Simulation summary

tetragonal La2 O2 Pb1 Sn1 (P4mm) was studied in rev-vdW-DF2, where its volume of the unit cell (Z = 1) equals 141.6 Å³.

Within r2SCAN meta-GGA, monoclinic B2 F1 Li2 Na1 O4 (C2/c) is found to have a volume of the unit cell of 384.0 Å³ and a number of atoms in the cell of 40.

Within HSE06 hybrid DFT, cubic Al1 Cu1 Pt1 Ru1 (F-43m) (remark: doubtful) is found to have a volume of the unit cell (Z = 4) of 225.3 Å³.

orthorhombic P1 Sb1 V1 (Pmma) was studied in r2SCAN+rVV10, where its volume of the unit cell (18 atoms) equals 348.8 Å³.

Within DFT (PBEsol), TiVSi2 (Immm) is found to have a volume of the unit cell of 107.9 Å³, a number of formula units Z of 2 and a volume per atom of 13.49 Å³.

Within r2SCAN meta-GGA, wurtzite CuI (P63mc) is found to have a volume of the unit cell of 109.1 Å³, a number of formula units Z of 2 and a volume per atom of 27.27 Å³.

Si2GeSn (Pmm2) was studied in PET-MAD-S 1.6 (machine-learned potential), where its volume of the unit cell (8 atoms) equals 192.8 Å³ and its volume per atom equals 24.10 Å³.

Within r2SCAN+rVV10, triclinic ordered InTe0.5S2.5 (P-1) is found to have a volume of the unit cell (32 atoms) of 767.7 Å³ and a volume per atom of 23.99 Å³.

Within DFT (PBE), hexagonal ordered Ta0.5Nb0.5C (P-6m2) is found to have a volume of the unit cell of 52.94 Å³ and a number of atoms in the cell of 4.

Within r2SCAN meta-GGA, hexagonal Pt7 Ta1 (P-6m2) is found to have a volume of the unit cell of 124.0 Å³, a number of atoms in the cell of 8 and a volume per atom of 15.50 Å³.

Within DFT (PBEsol), orthorhombic Cu3 In1 O2 (Pmma) is found to have a volume of the unit cell (12 atoms) of 182.4 Å³.

orthorhombic C4 Ta3 Zr1 (Pmmm) was studied in DFT-LDA, where its volume of the unit cell (8 atoms) equals 89.54 Å³.

tetragonal C1 Se2 (P42/mnm) was studied in r2SCAN+D3(BJ), where its volume of the unit cell (6 atoms) equals 184.5 Å³.

tetragonal Al1 B1 N2 (P-4m2) was studied in r2SCAN meta-GGA, where its volume of the unit cell (Z = 2) equals 64.17 Å³ and its volume per atom equals 8.021 Å³.

monoclinic As1 Co1 V1 (P21/m) was studied in r2SCAN meta-GGA, where its volume of the unit cell (18 atoms) equals 231.8 Å³ and its volume per atom equals 12.88 Å³.

Within r2SCAN meta-GGA, orthorhombic B1 Ga3 O6 (Pna21) is found to have a volume of the unit cell (40 atoms) of 381.6 Å³.